DFT results

| Crystal | Space group | System | Functional | Computed band gap E_g [eV] | experimental value |
|---|---|---|---|---|---|
| TeO2 | Fdd2 | +2% biaxial strain in the (001) plane | HSE06 | 4.18 | unstrained TeO2 (amorphous): optical gap 3.79 eV (bulk glass) |
| NiPtSn2 | #164 | - | r²SCAN | 0.00 | - |
| BaSiP2O8 | #12 | at 1.5 GPa | GGA-PBEsol | 5.62 | - |
| Mg2TeSe | R3m | - | HSE06 | 2.63 | - |